Computed values

Compound	Symmetry	Method	Remark	Bulk/shear modulus ratio	Speed of sound (longitudinal) [km s⁻¹]	S-wave velocity VS [km s⁻¹]	Average sound velocity [km s⁻¹]	Debye temperature TD [K]	κL,min [W m⁻¹ K⁻¹]
RhSe4	P2_1/c, monoclinic	r2SCAN+rVV10	metallic, and in good metals electrons carry most of the heat	2.24	3.14	1.66	1.86	197	0.46
RhNiZnO4	Imma, orthorhombic	r2SCAN+U	metallic, and in good metals electrons carry most of the heat	2.98	6.37	3.07	3.45	467	1.4